Calculated properties

crystal, space group, method, result, experiment
NiVO3, Cmcm, r2SCAN meta-GGA, density 3.88 g/cm³; atomization energy per atom 5.57 eV/atom, -
orthorhombic Ti₂FeRuB₂, "Pmn2₁, No. 31", DFT (PBEsol), density 7.02 g/cm³; DOS at EF 0.58 per eV per atom, -
tetragonal KTl₂F₃, "I4/mmm, No. 139", r2SCAN+rVV10, density 6.94 g/cm³; energy relative to the most stable decomposition products 41 meV/atom; atomization energy per atom 3.59 eV/atom, -
orthorhombic lead metaniobate, "Amm2, No. 38", r2SCAN meta-GGA, density 6.39 g/cm³; energy relative to the most stable decomposition products 41 meV/atom; atomization energy per atom 6.20 eV/atom, PbNb2O6 (phase not stated): density 6.6 g/cm³ (298 K)
Cs2InCrCl6, Cmmm, r2SCAN+U, density 3.56 g/cm³; energy relative to the most stable decomposition products 21 meV/atom, -
Co3Fe2F15, C2/c, r2SCAN+U, density 3.86 g/cm³; energy relative to the most stable decomposition products 1 meV/atom, -
K2PtP2, Cmcm, r2SCAN+rVV10, density 4.33 g/cm³; atomization energy per atom 3.64 eV/atom, -
zinc-blende manganese(II) telluride, -, r2SCAN meta-GGA, density 4.82 g/cm³; atomization energy per atom 3.34 eV/atom, "MnTe (P63/mmc): cohesive energy 585 kJ/mol (heats of formation); MnTe (α, NiAs type, P63/mmc): density 6.08 g/cm³ (293 K, X-ray unit cell volume)"
RhO2, P42/mnm, DFT (PBEsol), density 7.298 g/cm³; mean nearest-neighbour distance 1.939 angstrom; unit cell dimension a 4.465 angstrom; lattice constant c 3.079 angstrom; average distance from the Rh site to its 6 nearest neighbors 1.955 angstrom, "density 7.2 g/cm³, a = 4.486, c = 3.088 Å (rutile)"
tetragonal silicon dicarbodiimide, "P-4n2, No. 118", DFT (PBE), density 1.27 g/cm³; atomization energy per atom 6.08 eV/atom, -
tetragonal NiZnGe, "I4/mmm, No. 139", r2SCAN meta-GGA, density 7.43 g/cm³; energy relative to the most stable decomposition products 31 meV/atom; atomization energy per atom 3.51 eV/atom; DOS at EF 0.38 per eV per atom, -
gamma-LiFeO2, I41/amd, PBE+U, density 4.23 g/cm³, "LiFeO2 (cubic, Fm-3m): density 4.368 g/cm³ (single crystal)"